B1 CdS by PBEsol → unit-cell volume (8 atoms) 158.0 Å³